With r²SCAN+rVV10, we obtain for the GdNO5H2 (001) surface in No. 4 (outermost layer O (out of NO2), subsurface NO (out of NO2) and O) a cleavage energy per unit area of 52.5 meV Å⁻², a filled surface-state position with respect to the VB maximum of 0.40 eV and an isotropic part of the surface stress tensor (positive for tension) of 0.3 N/m. Calculations on the (010) surface of C14H12CdN8S2 in P-1 (ending in H over H and C) with r²SCAN+rVV10 yield a cleavage energy per unit area of 14.2 meV Å⁻² and an isotropic part of the surface stress tensor (positive for tension) of 0.1 N/m.